When monoclinic Na2Pd2USe4 (C2/m) is calculated with DFT-r2SCAN, the energy above hull is 76 meV/atom, the cohesive energy is 3.94 eV/atom, the states at Fermi level is 0.27 per eV per atom, the unenhanced Sommerfeld coefficient is 5.76 mJ/(mol K²), the density is 6.63 g/cm³ and the formation energy with spin-orbit coupling is -1.068 eV/atom. When Hf3Ni2Au3 (P-62m) is calculated with DFT-r2SCAN, the energy above hull is 1 meV/atom, the cohesive energy is 5.42 eV/atom, the states at Fermi level is 0.60 per eV per atom, the unenhanced Sommerfeld coefficient is 11.36 mJ/(mol K²), the density is 15.17 g/cm³ and the formation energy with spin-orbit coupling is -0.616 eV/atom. We ran DFT-r2SCAN on tetragonal YCuGa2Al (I-4m2) and found that its energy above hull is 12 meV/atom, its cohesive energy is 4.01 eV/atom, its states at Fermi level is 0.19 per eV per atom, its unenhanced Sommerfeld coefficient is 2.20 mJ/(mol K²) and its density is 6.03 g/cm³. When tetragonal SrTiNiAs2 (I-4m2) is calculated with PBEsol+DMFT, the electronic heat capacity coefficient γ is 1.230 mJ/(mol K²).